crystal, symmetry, case, functional, remark, result
ditungsten nitride, P63/mmc, -, DFT-HSE06, -, lowest optical phonon at the zone centre (negative if imaginary) 50.04 cm⁻¹
Cs2LiAl3F12, R-3m, -, DFT-HSE06, -, calculated least direct gap 9.72 eV; calculated band gap with spin-orbit coupling 9.62 eV
YFe4Cu3O12, Im-3, parallel spin alignment, mBEEF, -, density of states within about 0.4 eV of the Fermi level 0.314 states/eV per atom; spin polarisation near the Fermi level -19.43 %; largest spin moment on one atom 3.174 μB
Cs2IrPdO6, P-3m1, "V(Cs)× center, pure-element reservoirs, 30-atom supercell", DFT-r2SCAN, not the ground state, defect formation energy 5.02 eV
Pd13Te3 (110) deposited on zirconium monogermanide (010), -, -, r2SCAN+rVV10, -, work of separation 3.43 J/m²; shortest distance across 2.39 Å; contact potential 1.43 eV
Ag3Sn2Si3P6, I-43m, -, HSEsol, -, calculated band gap 0.39 eV
SrGdCuSe3, Pnma, -, r2SCAN+rVV10, -, "electrons per atom (filled shells, Gd 5d) 2.0; electrons per atom (filled shells, Gd 4f) 7.1; band centre from the valence band top (filled shells, Gd 4f) -4.93 eV; electrons per atom (filled shells, Cu 3d) 9.8; band centre from the valence band top (filled shells, Cu 3d) -1.88 eV; electrons per atom (filled shells, Se 4p) 4.9"
KLaO2, P63/mmc, "neutral O vacancy, 32-atom cell, from the pure elements", r2SCAN+D4, -, defect formation energy 6.96 eV
gallium monoxide, P41212, -, DFT-HSE06, -, calculated least direct gap 4.92 eV; calculated band gap with spin-orbit coupling 4.85 eV
YCo3H2, R-3m, -, DFT-r2SCAN, -, log moment slope with log volume 0.79; hydrostatic bulk modulus 126 GPa
Sr3WN4, Pmn21, "Sr vacancy, site 2a at 0 0.14 0", r2SCAN with HSE06 band edges, -, emission width at 300 K (electron capture at charge -1) 0.39 eV
Sr2YAg5S6, C2/m, -, DFT-r2SCAN, -, gap slope with pressure -40.3 meV/GPa; calculated gap slope with log volume 2.48 eV; hydrostatic bulk modulus 61.5 GPa
Sr3YTe4, Cmmm, -, r2SCAN+rVV10, -, colour CIELAB (L*) 46; colour CIELAB (a*) 0.00; colour CIELAB (b*) -12; colour CIELAB (C*) 12
Ba2InUO6, I4/m, -, r2SCAN+U, -, electron mass (in the ab plane) 1.5 m_e; electron mass (along c) 20 m_e
Sr8Ca2Mg, C2/m, -, DFT-r2SCAN, -, field gradient Vzz (Ca) 0.11 ×10²¹ V/m²; field gradient's asymmetry (Ca) 0.48; quadrupole coupling size (Ca) 0.105 MHz; highest NQR line (Ca) 0.022 MHz; field gradient Vzz (Mg) -0.42 ×10²¹ V/m²; field gradient's asymmetry (Mg) 0.59
Ca6MgZn2, Immm, -, DFT-r2SCAN, -, plasma frequency 2.82 eV; rms Fermi velocity 3.23 ×10⁵ m/s; resistivity times mean free path 21.7 ×10⁻¹⁶ Ω m²; lowest plasma frequency 2.64 eV; highest plasma frequency 3.02 eV; resistivity times mean free path along best axis 18.8 ×10⁻¹⁶ Ω m²